DFT results

scandium bismuth telluride (ScBiTe) (#129) by DFT (PBEsol) -> formation energy -0.78 eV per atom
RbNaInF5 (C2/c) by r2SCAN meta-GGA -> formation energy -2.93 eV per atom
Cu2HgSnTeS3 (#8) by HSE06 hybrid DFT -> formation energy -0.35 eV per atom
Zr-Ru-Rh compound Zr2RuRh (#225) by r2SCAN meta-GGA -> formation energy -0.75 eV per atom
Bi2GeSe4 (R3m) by r2SCAN+rVV10 -> formation energy -0.34 eV per atom
Cd2SPo (#122) by DFT (PBEsol) -> formation energy -0.38 eV per atom
KNaZnTe2 (C2/c) by r2SCAN+rVV10 -> formation energy -0.90 eV per atom
NaMnF3 (sodium manganese trifluoride) (#62) by SCAN -> formation energy -2.92 eV per atom
(CaxBi1−x)2Ru2O7 (x = 0.75) (#227), chemically disordered alloy by r2SCAN meta-GGA -> formation energy -1.82 eV per atom
NdYCl3 (C2/m) by r2SCAN+rVV10 -> formation energy -2.23 eV per atom
Be2ClF7 (#9) by r2SCAN+rVV10 -> formation energy -2.38 eV per atom
thorium protactinium plutonium phosphide (ThPa2Pu3P6) (#12) by r2SCAN meta-GGA -> formation energy -1.56 eV per atom
strontium tin selenide (Sr3SnSe4) (#221) by PET-OMAD-S (machine-learned potential) -> formation energy -1.67 eV per atom
Mg5CdTe3Se3 (#25) by r2SCAN meta-GGA -> formation energy -1.07 eV per atom
Sr-Ag-In compound Sr4AgIn (#11) by r2SCAN meta-GGA -> formation energy -0.25 eV per atom
NiClF3 (#1) by r2SCAN+U+rVV10 -> formation energy -1.44 eV per atom